Simulation summary

[r²SCAN] BaPd2Si [No. 194]: quadrupole coupling size (Pd) = 159 MHz, highest NQR line (Pd) = 47.7 MHz, field gradient Vzz (Si) = 2.94 ×10²¹ V/m², field gradient's asymmetry (Si) = 0.00
[r2SCAN+U] Ba2CuF14Fe2Zn [No. 15]: field gradient Vzz (Ba) = -4.37 ×10²¹ V/m², field gradient's asymmetry (Ba) = 0.41, quadrupole coupling size (Ba) = 25.0 MHz, highest NQR line (Ba) = 12.8 MHz, field gradient Vzz (Cu) = -23.6 ×10²¹ V/m², field gradient's asymmetry (Cu) = 0.43
[r²SCAN] CsN3O4 [No. 29]: r2SCAN gap without the coupling = 3.39 eV
[r²SCAN] MgZr6N [P-1]: mean Bader basin volume (Mg) = 8.2 Å³, mean Bader basin volume (Zr) = 24.5 Å³, mean Bader basin volume (N) = 12.1 Å³
[r2SCAN+rVV10] BiO5Ru [No. 1]: elastic constant (C45) = 2.9 GPa, elastic constant (C46) = -2.7 GPa, elastic constant (C56) = -1.7 GPa
[r2SCAN+U] Ni9O10Zn(10-1) slab [No. 2], 2 O (out of Ni2O2) termination above 2 Ni (out of Ni2O2), Ni2O2 and ZnNiO2: outer atoms move out from slab middle (O) = -0.15 Å
[r²SCAN] Au8Pt [No. 139]: states at the Fermi level per eV per atom of its element (Pt 5d) = 0.27, states at the Fermi level per eV per atom of its element (Au 5d) = 0.089
[r2SCAN shifted to the HSE06 gap] Cu2Pd3O8 [C2/m]: refractive index at long wavelengths = 2.91, electronic permittivity = 8.49, refractive index at 589 nm = 3.32, birefringence at long wavelengths = 0.235, birefringence at 589 nm = 0.371, onset of direct absorption at 1 per μm = 2.36 eV
[PBEsol] Ni2Pt7 [No. 162]: transverse speed of sound in a polycrystal = 2.173 km/s, elastic Debye temperature = 300.4 K
[r2SCAN with HSE06 band edges] N3VZn2 [No. 36], Ni atom occupying a Zn lattice site (remark: further charges may be stable): unpaired electrons (charge +1) = 3, unpaired electrons (charge 0) = 2, unpaired electrons (charge -1) = 1
[r2SCAN+D3(BJ)-ATM] ClF4Li [No. 82]: static dielectric constant = 5.7
[r²SCAN] pyrochlore Er2O7Ti2: formation energy = -3.68 eV/atom
[r²SCAN] amorphous Ga2O3, N on O's site, mean over sites (remark: the same calculation in HSE06 failed its lab check; a learned potential made the glass): transition level above valence band (+1/0) = 0.80 eV, transition level above valence band (0/-1) = 1.13 eV, transition level above valence band (+1/-1) = 0.97 eV
[r²SCAN] AgAsO6U [No. 2]: mean Bader charge (Ag) = 0.77 e, mean Bader charge (U) = 3.09 e, mean Bader charge (As) = 2.87 e, mean Bader charge (O) = -1.12 e
[r2SCAN + spin-orbit coupling] Lu4O12Zr3 [No. 2], holes (remark: The holes are so heavy that they may hop rather than move in bands, which the calculation assumes): highest power factor over relaxation time (300 K) = 6.9 ×10¹⁰ W/(m K² s), highest power factor over relaxation time (600 K) = 8.3 ×10¹⁰ W/(m K² s), highest power factor over relaxation time (900 K) = 8.7 ×10¹⁰ W/(m K² s)
[MACE-MPA-0 (machine-learned potential)] O5Ta2 [No. 12]: formation energy = -2.93 eV/atom [lab value: O5Ta2 (phase not stated): formation enthalpy -2090 kJ/mol (298 K)]
[r²SCAN] Ti7SiN8 [Fm-3m]: resistivity at 300 K = 35.0 μΩ cm
[MACE-MPA-0 (machine-learned potential)] Pt4Se10Ta [No. 12] (remark: doubtful: it includes the strain energy of another functional's geometry): formation energy = -0.44 eV/atom
[r2SCAN+rVV10] fcc Pt (110) on a double perovskite Ca3WO6 (010) substrate (remark: this method failed a lab check: work of separation): work of separation = 1.73 J/m²
[HSE06] FK6O3 [No. 11]: calculated gap of one spin = 3.50 eV
[r²SCAN] HgScTe [P4/nmm]: shear modulus = 20 GPa, Young's modulus = 54 GPa
[r²SCAN] Cu9MgY2 [No. 166]: unscreened plasma energy of free electrons = 3.95 eV, least unscreened plasma energy over polarisations = 3.79 eV, lowest plasmon = 10.59 eV, plasmonic quality −ε1/ε2 at 633 nm = 0.67, sunlight absorbed by an opaque piece = 31 %, daylight through a 10 nm film = 31 %
[r²SCAN] CuNi5Ti2 [No. 139]: permittivity at 633 nm (ε1) = 8.9, permittivity at 633 nm (ε2) = 53
[HSE06] MoNb3 [No. 225], vanadium atom occupying a Mo lattice site, site fraction 1/8: substitution energy = 0.46 eV